r2SCAN+rVV10 gives Tl2Tb2HfSe6 (C2/m) (remark: 4f levels left out) a calculated E_g^dir of 2.08 eV, a calculated band gap with SOC of 1.27 eV and a calculated minimum vertical band gap in the presence of SOC of 1.95 eV.